Simulation summary

When KPrSiSe4 in P2_1 is calculated with HSE (remark: 4f levels left out), the calculated direct band gap is 3.03 eV.
When K3LiU3S8 in R-3m is calculated with r²SCAN+rVV10, the first-neighbor distance r(U–S) is 2.69 angstrom, the first-neighbor distance r(Li–S) is 2.79 angstrom and the first-neighbor distance r(K–S) is 3.14 angstrom.
We ran OFR2 on Nb5Pb in Cmmm and found that its N(E) within ~0.2 eV of E_F is 0.837 states/eV per atom.
When GdOH in R-3m is calculated with GAM, the minimum optical phonon frequency ω_min at the Γ point (imaginary modes negative) is 87.84 cm-1.
We ran r²SCAN on HoBi2O4Br in P4/mmm and found that its Bi-site V_zz is -23.8 ×10²¹ V/m², its quadrupole asymmetry parameter for bismuth is 0.00, its abs(C_Q) for Bi is 243 MHz, its highest ν_NQR(Bi) is 40.5 MHz, its O-site V_zz is 6.39 ×10²¹ V/m² and its quadrupole asymmetry parameter for oxygen is 0.91.
We ran HSE on C4H24B2MgN4 in P2_12_12 and found that its calculated electronic band gap is 7.6 eV.
We ran r²SCAN on Ca2Pd5Ga5 in Pmmm and found that its volume-normalized absorption cross section of a small nanosphere in water (400–700 nm) is 28 μm²/μm³ and its volume-normalized absorption cross section of a small nanosphere in water (700–1350 nm) is 4.5 μm²/μm³.
We ran r²SCAN on Mg2Ag6Zn3 in C2/m and found that its ρ is 7.96 g cm⁻³.
We ran r²SCAN+rVV10 shifted to the HSE06 gap on C10H16O2 in P21 and found that its direct absorption edge (α = 1 μm⁻¹) is 6.20 eV, its calculated onset–gap separation (E_onset − E_gap) is 0.01 eV, its direct absorption edge (α = 10 μm⁻¹) is 6.26 eV, its linear absorption coefficient (direct transitions, 589 nm) is 0.00 per μm and its ideal solar cell efficiency for a 0.5 μm thick absorber with direct absorption only is 0.0 %.
We ran r²SCAN on Sc10Ga3Bi3 in P-62m and found that its density of electronic states at ε_F is 0.56 per eV per atom.
When a substitutional Cr impurity at the Cd site in MgCd7Te8 in F-43m is calculated with the study of a defect in HSE06 (with r²SCAN+rVV10's lattice and size correction), the E_C − E_D (HSE06) is 1.62 eV, the HSE06 defect acceptor level above the VBM is 1.44 eV and the HSE06 trap depth of the deepest defect level, relative to the nearest band edge is 0.32 eV.
When Zn2GeS4 in I-4 (bands: hse06, direction: fastest, kelvin: 300, field: 100, length: 50) is calculated with ensemble Monte Carlo (on r²SCAN's valleys corrected by HSE06), the maximum electron drift velocity is 1.06 10⁷ cm/s, the E-field to attain 90% of max. electron velocity is 67 kV/cm, the electron velocity roll-off from the peak field E_p to 2E_p is 9 %, the electron v_d (100 kV/cm) is 1.04 10⁷ cm/s, the average electron energy at 100 kV/cm is 0.134 eV and the average electron velocity over the first 50 nm at 100 kV/cm is 1.102 10⁷ cm/s.
When HfZrOxNy glass (Hf:Zr = 53:47, O:N = 87:13) is calculated with r²SCAN+rVV10 (remark: a learned potential made the glass), the harmonic c_V at 100 K is 0.133 J/g·K, the harmonic c_V at 150 K is 0.202 J/g·K, the harmonic c_V at 200 K is 0.256 J/g·K, the harmonic c_V at 250 K is 0.297 J/g·K, the harmonic c_V at 300 K is 0.326 J/g·K and the harmonic c_V at 400 K is 0.363 J/g·K.
We ran HSE06+BSE on LiZnPO4 in I-4 and found that its lowest direct exciton binding energy is 1.427 eV, its lowest bright exciton energy is 5.652 eV and its n_BSE(589 nm) is 1.659.
We ran r²SCAN on Sc3CoAl5 in Amm2 and found that its Co-site V_zz is 2.32 ×10²¹ V/m², its quadrupole asymmetry parameter for cobalt is 0.60, its abs(C_Q) for Co is 23.5 MHz and its highest ν_NQR(Co) is 4.85 MHz.
We ran r²SCAN+rVV10 with HSE06 band edges on VN (100) [Fm-3m] on a PbS (100) [Fm-3m] substrate (remark: this method failed a lab check: a barrier's change between two metals on one substrate) and found that its Φ_Bp is 1.06 eV.
We ran r²SCAN on Na2Pd3O7 in P-1 and found that its formation energy relative to the convex hull is 0.0 meV/atom, its cohesive energy is 3.74 eV atom⁻¹ and its ρ is 5.17 g cm⁻³.
When MgNi2Ge2 in I4/mmm is calculated with r²SCAN, the ρ is 6.31 g cm⁻³, the formation energy with respect to competing phases is 101 meV/atom, the cohesive energy is 3.98 eV atom⁻¹ and the DOS at the Fermi level is 0.52 per eV per atom.
When Ag4MnSb2S6 in P2_1/c is calculated with r²SCAN, the Curie–Weiss θ is -33 K.
When SrPt2AlSn in P4/nmm is calculated with r²SCAN, the imaginary part of the interband dielectric function at 3 eV is 6.8 and the imaginary part of the interband dielectric function at 5 eV is 6.3.
When a substitutional La impurity at the Ca site in Ca2GeSiN4 in I-4 (site 2a at 0 0 0, in equilibrium with the phases into which the crystal would decompose) is calculated with r²SCAN with HSE06 band edges (remark: further charges may be stable), the energy of defect formation with the Fermi level at the gap centre is 0.76 eV.
We ran r²SCAN on MAB phase Mn2AlB2 in Cmmm (at 600 K) and found that its cutoff frequency for 50% of the phonon heat transport is 147 cm-1 and its cutoff frequency for 90% of the phonon heat transport is 238 cm-1.
When C6H6CaCl2N2O in Pc is calculated with r²SCAN and r²SCAN+rVV10, the wavenumber of the highest-lying longitudinal polar phonon is 3519 cm-1.
We ran r²SCAN with HSE06 band edges on a substitutional Al impurity at the Ge site in CdZnGe2P4 in I-4 (site 2d at 0 0.5 0.75) and found that its transition level ε(0/-1) measured from the VBM is 0.03 eV and its transition level ε(0/-1) measured down from the CBM is 1.82 eV.
We ran HSE06+SOC on holes in alpha-YSF in P4/nmm and found that its S (300 K, doping 1e+18 cm⁻³) is 518 uV/K, its S (300 K, doping 1e+19 cm⁻³) is 323 uV/K, its S (300 K, doping 1e+20 cm⁻³) is 157 uV/K and its S (300 K, doping 1e+21 cm⁻³) is 42 uV/K.
We ran HSE on La2Rh3Ge in R-3m (-3% biaxial strain in the (0001) plane) (remark: without LO-TO splitting) and found that its highest Γ-point phonon frequency is 268 cm-1.
When Zr4GaSi (101) in P4/mcc (6.2 Å film) is calculated with r²SCAN, the calculated electronic band gap is 0.0 eV.
We ran r²SCAN on a neutral missing Cd atom (site 4 of 5) in PbCd5S3Te3 in Cm (36-atom cell) and found that its mean outward displacement of first-shell atoms from the defect site is -0.263 angstrom and its displacement d_max of the most displaced host atom is 1.123 angstrom.
When CaCrP2O7 (001) in P-1 (outermost layer O, subsurface O) is calculated with r²SCAN+U, the surface energy per unit area is 0.7 J/m².
When InNb3O9 (001) in P2_1 (outermost layer 2 O, subsurface In, O and O, from the bulk band edges) is calculated with r²SCAN, the VBM depth below vacuum is 7.7 eV.
We ran r²SCAN on LaZn2InAl in I-4m2 and found that its abs(C_Q) for Zn is 3.15 MHz, its highest ν_NQR(Zn) is 0.905 MHz, its In-site V_zz is -9.86 ×10²¹ V/m², its quadrupole asymmetry parameter for indium is 0.00, its abs(C_Q) for In is 184 MHz and its highest ν_NQR(In) is 30.7 MHz.
When HfRhPb in Pnma (on the lattice of HfRhGe) is calculated with vdW-DF2, the calculated electronic band gap is 0.0 eV.